Calculated properties

When MoSn2 [#140] is calculated with PET-OMat-S (machine-learned potential), the bulk modulus K is 116 GPa. We ran r²SCAN with spin–orbit coupling on Zr2RuPdSb2 [I-42d] (remark: The undoped crystal's own electrons and holes change the coefficient by 10 μV/K or more up to 10¹⁹ per cm³ at 900 K, and the second set's often at heavier doping and lower temperature too. Those values hang on the gap, and on giving electrons and holes the same relaxation time. HSE06 gives these bands a gap of 1.14 eV) and found that its undoped electrical conductivity over relaxation time along the a axis at 600 K is 0.0012 ×10¹⁸ per Ω m s, its undoped electrical conductivity over relaxation time along the a axis at 900 K is 0.050 ×10¹⁸ per Ω m s, its c-axis electrical conductivity per relaxation time σ/τ of the undoped material at 600 K is 0.00080 ×10¹⁸ per Ω m s and its c-axis electrical conductivity per relaxation time σ/τ of the undoped material at 900 K is 0.030 ×10¹⁸ per Ω m s. When CdSbI [#11] is calculated with r²SCAN with spin–orbit coupling, the VB spin splitting is 0.00 meV, the linear spin-splitting coefficient for holes is 0.00 eV Å, the conduction-band spin splitting Δ_c is 0.00 meV and the spin-splitting parameter α of the conduction band is 0.00 eV Å. When TlTeSe2 [#2] is calculated with r²SCAN+rVV10 (remark: the crystal is unstable), the ΔE for loss of solid elemental Se is -0.30 eV per Se atom.